{"formula": "Pm-3m BaZrO3(100)/Fd-3m Si(100) junction", "xc": "r2SCAN+rVV10", "minimum interfacial distance [Å]": 1.70, "interfacial dipole energy [eV]": -1.87}
{"formula": "I41/amd Mo2N(001)/F-43m LuNiSb(110) junction", "xc": "r2SCAN+rVV10", "minimum interfacial distance [Å]": 2.24, "interfacial dipole energy [eV]": -0.266}
{"formula": "Fm-3m Al(110)/Pnma NdGaO3(001) junction", "xc": "r2SCAN+rVV10", "minimum interfacial distance [Å]": 1.76, "interfacial dipole energy [eV]": -0.0198}
{"formula": "Imm2 Cu2SnTe3(101)/P-3m1 Ho2O2Se(0001) junction", "xc": "r2SCAN+rVV10", "minimum interfacial distance [Å]": 2.01, "interfacial dipole energy [eV]": 0.46}
{"formula": "Fm-3m Pd(111) on R-3m BaTiF6(11-20)", "xc": "r2SCAN+rVV10", "minimum interfacial distance [Å]": 2.40, "interfacial dipole energy [eV]": 0.36}
{"formula": "P42/mnm CoGa3(100) on Pbcn MgTe2O5(110)", "xc": "r2SCAN+rVV10", "minimum interfacial distance [Å]": 1.88, "interfacial dipole energy [eV]": -0.31}
{"formula": "Pm-3m PdCu3(100)/P-3m1 HfS2(0001) junction", "xc": "r2SCAN+rVV10", "minimum interfacial distance [Å]": 2.31, "interfacial dipole energy [eV]": -0.28}
{"formula": "F-43m BP(100)/Fm-3m AgCl(100) junction, lattice match 2", "xc": "r2SCAN+rVV10", "minimum interfacial distance [Å]": 1.75}
{"formula": "I4/mcm CoSn2(110)/Pnma BaSi2O5(100) junction", "xc": "r2SCAN+rVV10", "minimum interfacial distance [Å]": 2.34, "interfacial dipole energy [eV]": 2.60}
{"formula": "Fm-3m NbN(100)/F-43m CuI(110) junction", "xc": "r2SCAN+rVV10", "minimum interfacial distance [Å]": 1.93, "interfacial dipole energy [eV]": -0.798}
{"formula": "C2/m CuAl(001)/R-3m Ba3V2O8(01-12) junction", "xc": "r2SCAN+rVV10", "minimum interfacial distance [Å]": 1.82, "interfacial dipole energy [eV]": 1.58}
{"formula": "F-43m NiMnSb(100) on Fm-3m PbS(100)", "xc": "r2SCAN+rVV10", "minimum interfacial distance [Å]": 2.34}
{"formula": "Pbcn W2C(101) on F-43m ScPdSb(110)", "xc": "r2SCAN+rVV10", "minimum interfacial distance [Å]": 2.23, "interfacial dipole energy [eV]": 0.409}
{"formula": "Pm-3m LaZn(100) on Cmcm Ta3N5(110)", "xc": "r2SCAN+rVV10", "minimum interfacial distance [Å]": 2.40, "interfacial dipole energy [eV]": -1.31}
{"formula": "P42/mnm IrO2(101) on P63mc BeO(10-10)", "xc": "r2SCAN+rVV10", "minimum interfacial distance [Å]": 1.59, "interfacial dipole energy [eV]": -0.03}
{"formula": "Cmmm Ta5B6(010)/C2/c GdNbO4(110) junction", "xc": "r2SCAN+rVV10", "minimum interfacial distance [Å]": 1.40}
{"formula": "Im-3m Cr(100)/P213 RuSi(100) junction", "xc": "r2SCAN+rVV10", "minimum interfacial distance [Å]": 2.41, "interfacial dipole energy [eV]": -0.91}
{"formula": "Cmcm HfGe2(010) on Fm-3m CdF2(110)", "xc": "r2SCAN+rVV10", "minimum interfacial distance [Å]": 2.16, "interfacial dipole energy [eV]": 0.14}
{"formula": "P41212 SiO2(101) on R-3 BiI3(01-12)", "xc": "r2SCAN+rVV10", "minimum interfacial distance [Å]": 2.12, "interfacial dipole energy [eV]": 2.16}
{"formula": "P-62m TaN(11-20)/I4/mmm Ba2ZrO4(001) junction", "xc": "r2SCAN+rVV10", "minimum interfacial distance [Å]": 3.01}
{"formula": "Fm-3m Co(100)/Cmce Bi2TeO6(010) junction", "xc": "r2SCAN+rVV10", "minimum interfacial distance [Å]": 1.89, "interfacial dipole energy [eV]": -0.89}
{"formula": "Im-3m W(110)/Pbam Bi2Al4O9(010) junction", "xc": "r2SCAN+rVV10", "minimum interfacial distance [Å]": 1.79, "interfacial dipole energy [eV]": 0.171}
{"formula": "Pm-3m Pd3Sn(111)/P4/mbm KAlF4(102) junction", "xc": "r2SCAN+rVV10", "minimum interfacial distance [Å]": 2.40, "interfacial dipole energy [eV]": 0.918}
{"formula": "Fddd TiGe2(111) on P63mc AlN(10-10)", "xc": "r2SCAN+rVV10", "minimum interfacial distance [Å]": 1.96, "interfacial dipole energy [eV]": 0.923}